| crystal | symmetry | theory | result |
|---|---|---|---|
| HfMg$_{2}$Pd$_{4}$Sc | R-3m | r2SCAN | hull distance 0.0 meV/atom; cohesive energy 4.55 eV per atom; total density of states (TDOS) at E$_{F}$ 0.60 per eV per atom; unrenormalized Sommerfeld coefficient γ$_{0}$ 11.28 mJ/(mol K²); theoretical density 8.55 g cm⁻³; formation enthalpy with spin-orbit coupling -0.772 eV per atom |
| Ba$_{3}$MgSr$_{4}$ | P4/mmm | r2SCAN | hull distance 23 meV/atom; cohesive energy 1.88 eV per atom; total density of states (TDOS) at E$_{F}$ 0.83 per eV per atom; unrenormalized Sommerfeld coefficient γ$_{0}$ 15.60 mJ/(mol K²); theoretical density 2.93 g cm⁻³ |
| MoNiPt | Imm2 | r2SCAN | hull distance 10 meV/atom; cohesive energy 5.56 eV per atom; total density of states (TDOS) at E$_{F}$ 0.64 per eV per atom; unrenormalized Sommerfeld coefficient γ$_{0}$ 4.53 mJ/(mol K²); theoretical density 14.17 g cm⁻³; formation enthalpy with spin-orbit coupling -0.231 eV per atom |
| Mg4Pd2Pt | R-3m | r2SCAN | hull distance 80 meV/atom; cohesive energy 3.61 eV per atom; total density of states (TDOS) at E$_{F}$ 0.37 per eV per atom; unrenormalized Sommerfeld coefficient γ$_{0}$ 6.09 mJ/(mol K²); theoretical density 6.81 g cm⁻³; formation enthalpy with spin-orbit coupling -0.632 eV per atom |
| Zr2Fe7 | C2/m | r2SCAN | hull distance 29 meV/atom; cohesive energy 5.01 eV per atom; total density of states (TDOS) at E$_{F}$ 0.57 per eV per atom; unrenormalized Sommerfeld coefficient γ$_{0}$ 12.15 mJ/(mol K²); theoretical density 7.56 g cm⁻³ |
| Y2CuIn | P4/mmm | r2SCAN | hull distance 46 meV/atom; cohesive energy 4.06 eV per atom; total density of states (TDOS) at E$_{F}$ 0.60 per eV per atom; unrenormalized Sommerfeld coefficient γ$_{0}$ 5.72 mJ/(mol K²); theoretical density 6.24 g cm⁻³ |
| Ag$_{2}$Cl$_{6}$K$_{3}$ | I4/mmm | r²SCAN+rVV10 | hull distance 21 meV/atom; cohesive energy 3.08 eV per atom; total density of states (TDOS) at E$_{F}$ 0.12 per eV per atom; unrenormalized Sommerfeld coefficient γ$_{0}$ 3.1 mJ/(mol K²); theoretical density 2.98 g cm⁻³ |
| GaMg$_{4}$Sn | C2/m | r2SCAN | hull distance 129 meV/atom; cohesive energy 2.24 eV per atom; total density of states (TDOS) at E$_{F}$ 0.40 per eV per atom; unrenormalized Sommerfeld coefficient γ$_{0}$ 5.58 mJ/(mol K²); theoretical density 3.69 g cm⁻³; formation enthalpy with spin-orbit coupling -0.078 eV per atom |
| CuAu4Ga | Cmmm | r2SCAN | hull distance 28 meV/atom; cohesive energy 3.48 eV per atom; total density of states (TDOS) at E$_{F}$ 0.29 per eV per atom; unrenormalized Sommerfeld coefficient γ$_{0}$ 4.02 mJ/(mol K²); theoretical density 15.83 g cm⁻³; formation enthalpy with spin-orbit coupling -0.079 eV per atom |
| HfZrAs | Pnma | r2SCAN | hull distance 16 meV/atom; cohesive energy 5.95 eV per atom; total density of states (TDOS) at E$_{F}$ 0.68 per eV per atom; unrenormalized Sommerfeld coefficient γ$_{0}$ 4.80 mJ/(mol K²); theoretical density 9.76 g cm⁻³; formation enthalpy with spin-orbit coupling -0.973 eV per atom |
| As$_{6}$Ca$_{3}$HfZr$_{2}$ | C2/m | r2SCAN | hull distance 0.0 meV/atom; cohesive energy 4.82 eV per atom; total density of states (TDOS) at E$_{F}$ 0.12 per eV per atom; unrenormalized Sommerfeld coefficient γ$_{0}$ 3.2 mJ/(mol K²); theoretical density 5.60 g cm⁻³; formation enthalpy with spin-orbit coupling -1.391 eV per atom |
| La6TeSe2S3 | C2/m | r²SCAN+rVV10 | hull distance 14 meV/atom; cohesive energy 5.83 eV per atom; total density of states (TDOS) at E$_{F}$ 0.44 per eV per atom; unrenormalized Sommerfeld coefficient γ$_{0}$ 12.4 mJ/(mol K²); theoretical density 6.10 g cm⁻³; formation enthalpy with spin-orbit coupling -2.285 eV per atom |
| FeNb$_{4}$Si | I422 | r2SCAN | hull distance 18 meV/atom; cohesive energy 6.16 eV per atom; total density of states (TDOS) at E$_{F}$ 0.77 per eV per atom; unrenormalized Sommerfeld coefficient γ$_{0}$ 10.92 mJ/(mol K²); theoretical density 7.80 g cm⁻³ |
| Ca2SnN2 | Cmce | r2SCAN | hull distance 0.0 meV/atom; cohesive energy 4.23 eV per atom; total density of states (TDOS) at E$_{F}$ 0.04 per eV per atom; unrenormalized Sommerfeld coefficient γ$_{0}$ 0.50 mJ/(mol K²); theoretical density 4.40 g cm⁻³; formation enthalpy with spin-orbit coupling -0.823 eV per atom |
| La2ZnGe2 | C2/m | r2SCAN | hull distance 31 meV/atom; cohesive energy 4.25 eV per atom; total density of states (TDOS) at E$_{F}$ 0.44 per eV per atom; unrenormalized Sommerfeld coefficient γ$_{0}$ 5.20 mJ/(mol K²); theoretical density 6.52 g cm⁻³ |
| Y3RhPt2Zn3 | P-62m | r2SCAN | hull distance 9 meV/atom; cohesive energy 4.67 eV per atom; total density of states (TDOS) at E$_{F}$ 0.58 per eV per atom; unrenormalized Sommerfeld coefficient γ$_{0}$ 12.24 mJ/(mol K²); theoretical density 9.14 g cm⁻³; formation enthalpy with spin-orbit coupling -0.921 eV per atom |
| SrPdIn4 | Cmcm | r2SCAN | hull distance 2 meV/atom; cohesive energy 3.14 eV per atom; total density of states (TDOS) at E$_{F}$ 0.35 per eV per atom; unrenormalized Sommerfeld coefficient γ$_{0}$ 4.86 mJ/(mol K²); theoretical density 7.33 g cm⁻³ |
| Al$_{2}$Hf$_{5}$N$_{3}$ | R-3m | r2SCAN | hull distance 33 meV/atom; cohesive energy 6.65 eV per atom; total density of states (TDOS) at E$_{F}$ 0.34 per eV per atom; unrenormalized Sommerfeld coefficient γ$_{0}$ 8.0 mJ/(mol K²); theoretical density 11.09 g cm⁻³; formation enthalpy with spin-orbit coupling -1.315 eV per atom |
| CoLa$_{5}$Sn$_{2}$ | Pbam | r2SCAN | hull distance 0.0 meV/atom; cohesive energy 4.46 eV per atom; total density of states (TDOS) at E$_{F}$ 0.45 per eV per atom; unrenormalized Sommerfeld coefficient γ$_{0}$ 8.40 mJ/(mol K²); theoretical density 6.48 g cm⁻³; formation enthalpy with spin-orbit coupling -0.598 eV per atom |
| Co2Nb4MoSe12 | C2/m | r²SCAN+rVV10 | hull distance 98 meV/atom; cohesive energy 4.72 eV per atom; total density of states (TDOS) at E$_{F}$ 0.22 per eV per atom; unrenormalized Sommerfeld coefficient γ$_{0}$ 9.7 mJ/(mol K²); theoretical density 6.25 g cm⁻³ |
| Fe$_{4}$NbPt$_{5}$ | P4/mmm | r2SCAN | hull distance 34 meV/atom; cohesive energy 5.76 eV per atom; total density of states (TDOS) at E$_{F}$ 0.62 per eV per atom; unrenormalized Sommerfeld coefficient γ$_{0}$ 14.7 mJ/(mol K²); theoretical density 14.92 g cm⁻³; formation enthalpy with spin-orbit coupling -0.397 eV per atom |
| AlRhRuZr | F-43m | r2SCAN | hull distance 0.0 meV/atom; cohesive energy 6.22 eV per atom; total density of states (TDOS) at E$_{F}$ 0.05 per eV per atom; unrenormalized Sommerfeld coefficient γ$_{0}$ 0.44 mJ/(mol K²); theoretical density 8.69 g cm⁻³ |
| InPd$_{6}$Zr | P4/mmm | r2SCAN | hull distance 0.0 meV/atom; cohesive energy 4.79 eV per atom; total density of states (TDOS) at E$_{F}$ 0.20 per eV per atom; unrenormalized Sommerfeld coefficient γ$_{0}$ 3.68 mJ/(mol K²); theoretical density 10.96 g cm⁻³ |
| Ag$_{8}$Ca$_{3}$In | R3m | r2SCAN | hull distance 38 meV/atom; cohesive energy 2.87 eV per atom; total density of states (TDOS) at E$_{F}$ 0.40 per eV per atom; unrenormalized Sommerfeld coefficient γ$_{0}$ 11.4 mJ/(mol K²); theoretical density 7.15 g cm⁻³ |